We ran r2SCAN meta-GGA on Ga4AgPtY2 (Amm2, #38) and found that its unscreened plasma energy of the conduction electrons is 3.41 eV, its lowest bare plasma energy over all polarisations is 2.82 eV, its lowest volume plasmon energy E_p is 14.04 eV, its −ε′/ε″ (633 nm) is 0.01, its solar-weighted absorptance of an optically thick sample is 44 % and its T_vis of a 10 nm film is 24 %.
We ran HSE06+SOC on holes in HfB2O5 (P21/c) and found that its absolute Seebeck coefficient S(T = 300 K) at doping level N = 1e+18 cm⁻³ is 725 uV/K, its absolute Seebeck coefficient S(T = 300 K) at doping level N = 1e+19 cm⁻³ is 527 uV/K, its absolute Seebeck coefficient S(T = 300 K) at doping level N = 1e+20 cm⁻³ is 332 uV/K and its absolute Seebeck coefficient S(T = 300 K) at doping level N = 1e+21 cm⁻³ is 157 uV/K.
We ran r2SCAN meta-GGA on Ti4N5 (C2/m, #12) and found that its rigidity modulus is 155 GPa and its Young's modulus E is 385 GPa.
We ran strained cells' stresses (r2SCAN) on Mg2SeS (Pna21) (temperature: 600, bands: hse06, carriers: electrons, doping: 19) and found that its longitudinal modulus used as AMSET input is 80 GPa.